compound	space group	theory	result
Ir6La12Ru	R-3	r²SCAN	unit cell volume (hexagonal axes, 57 atoms) 1732 Å³; volume per atom 30.38 Å³
CoLu	Cmcm	GGA-PBEsol	unit cell volume (Z = 4) 142.4 Å³; volume per atom 17.80 Å³